| crystal | space group | theory | density of states within about 0.2 eV of the Fermi level [states/eV per atom] | mean Fermi velocity [10⁵ m/s] |
|---|---|---|---|---|
| MoPt3 | #139 | PBEsol | 0.779 | 4.238 |